First-principles data

[PBE+D3(BJ)] TaWS4 in P-6m2: unit cell volume = 108.5 Å³, number of formula units Z = 1
[r2SCAN] Ca4Ir8P7 in P21/m: unit cell volume = 639.9 Å³, number of atoms in the cell = 38, volume per atom = 16.84 Å³
[MACE-MPA-0 (machine-learned potential)] orthorhombic LaZn4 intermetallic in No. 63: unit cell volume (Z = 4) = 400.6 Å³
[r2SCAN+U] monoclinic Ac2CoFeO6 (actinium cobalt iron oxide) in No. 12: unit cell volume (20 atoms) = 241.8 Å³, volume per atom = 12.09 Å³